Simulation summary

orthorhombic CrIr3 (Pmmn)
functional: vdW-DF-C09
density of states within about 0.2 eV of the Fermi energy: 0.896 states/eV per atom

orthorhombic La5AuSe4 (Immm)
functional: r2SCAN+rVV10
minimum lanthanum–selenium bond distance d_min: 3.02 angstrom
minimum lanthanum–gold bond distance d_min: 3.05 angstrom

cubic WNi3 (Pm-3n)
functional: PET-OMat-S (machine-learned potential)
bulk modulus: 242 GPa

half-Heusler ScAuSn (F-43m), vacant Sn site (Va_Sn)
functional: r2SCAN with HSE06 band edges
charge-state transition level (0/−) referenced to the VBM: 0.10 eV
charge-state transition level (0/−) under the CBM: 0.21 eV

orthorhombic CsHoCoSe3 (Cmcm)
functional: r2SCAN
Néel temperature excluding 4f moments: 78 K
molecular-field ordering temperature without the contribution of the 4f moments: 172 K
θCW without 4f moments: -181 K
magnon energy bandwidth: 33 meV
fastest spin-wave speed: 20 km/s

monoclinic La6Bi5Te (C2/m)
functional: r2SCAN+rVV10
remark: metallic, and in good metals electrons carry most of the heat
B/G: 1.76
compressional wave velocity: 3.52 km/s
transverse speed of sound: 2.01 km/s
mean acoustic wave velocity: 2.23 km/s
Debye temperature (ΘD): 201 K
κL,min: 0.39 W m⁻¹ K⁻¹

MgTeO3·6H2O (R3)
functional: r2SCAN+rVV10
energy separation ΔE to the next valence band: 0.46 eV

TiGe (Pnma), (001) surface, ending in Ti over Ge
functional: r2SCAN
specific surface energy: 1.33 J m⁻²

wurtzite InP, hole transport
functional: r2SCAN+SOC
thermopower at 300 K for a doping level of 1e+18 cm⁻³: 488 uV/K
thermopower at 300 K for a doping level of 1e+19 cm⁻³: 297 uV/K
thermopower at 300 K for a doping level of 1e+20 cm⁻³: 134 uV/K
thermopower at 300 K for a doping level of 1e+21 cm⁻³: 44 uV/K

orthorhombic Co3B (Cmcm)
functional: HSE06
computed E_gap: 0.00 eV
experiment: Co3B (Pnma): band gap = 0 eV (a metal, no gap)

orthorhombic KBePO4 (Pna21)
functional: r2SCAN
powder d_eff: 0.36 pm/V
largest second-harmonic generation d coefficient for all-parallel polarisations: 0.56 pm/V
Miller coefficient: 0.132 pm/V

tetragonal Sr8Cr3RuO16 (I422)
functional: r2SCAN+U
electron DOS mass mde: 21 m0
CB effective density of states at 300 K: 2.4e+21 cm⁻³
spacing of the two lowest conduction bands in the spin channel of the CBM: 0.29 eV
energy distance to the bottom of the conduction band of opposite spin: 0.00 eV
hole effective mass mh*: 2.4 m0
density of states effective mass of holes: 1.9 m0

Lu2Mo3O12 (Pbcn), Mo on Lu's site
functional: r2SCAN with HSE06 band edges
charge-state transition level (2+/+) referenced to the VBM: 2.43 eV
charge-state transition level (2+/+) under the CBM: 3.06 eV
charge-state transition level (+/0) referenced to the VBM: 3.21 eV
charge-state transition level (+/0) under the CBM: 2.27 eV

orthorhombic Mn3Co2RhAs3 (Amm2)
functional: r2SCAN
remark: metallic, and in good metals electrons carry most of the heat
B/G: 1.82
compressional wave velocity: 4.98 km/s
transverse speed of sound: 2.80 km/s
mean acoustic wave velocity: 3.12 km/s
Debye temperature (ΘD): 387 K
κL,min: 1.0 W m⁻¹ K⁻¹

monoclinic FrInBi2 (C2/c)
functional: r2SCAN+rVV10
imaginary part of the dielectric constant due to interband transitions at 0.5 eV: 4.0
imaginary part of the dielectric constant due to interband transitions at 0.75 eV: 7.4
imaginary part of the dielectric constant due to interband transitions at 1 eV: 7.8
imaginary part of the dielectric constant due to interband transitions at 1.25 eV: 7.2
imaginary part of the dielectric constant due to interband transitions at 1.5 eV: 8.6
imaginary part of the dielectric constant due to interband transitions at 2 eV: 12

tetragonal Sr2PdTiO6 (I4/m)
functional: r2SCAN
electric field gradient Vzz at Sr: -2.85 ×10²¹ V/m²
asymmetry parameter η of the Sr EFG tensor: 0.00
absolute value of eQV_zz/h at the strontium nucleus: 21.0 MHz
highest nuclear quadrupole resonance frequency of strontium: 3.50 MHz
electric field gradient Vzz at Ti: 0.77 ×10²¹ V/m²
asymmetry parameter η of the Ti EFG tensor: 0.00